Calculated properties

Ti2AgSn (P4/mmm) by r²SCAN -> principal component of the electric field gradient at the titanium site -2.66 ×10²¹ V/m², EFG asymmetry (Ti) 0.21, magnitude of the Ti quadrupole coupling constant 15.9 MHz, highest pure quadrupole resonance frequency of titanium 3.39 MHz, principal component of the electric field gradient at the silver site -11.1 ×10²¹ V/m², EFG asymmetry (Ag) 0.00
NaRaBS3 (C2/m) by r²SCAN -> principal component of the electric field gradient at the radium site 13.6 ×10²¹ V/m², EFG asymmetry (Ra) 0.02, principal component of the electric field gradient at the boron site 2.38 ×10²¹ V/m², EFG asymmetry (B) 0.02, magnitude of the B quadrupole coupling constant 2.34 MHz, highest pure quadrupole resonance frequency of boron 1.17 MHz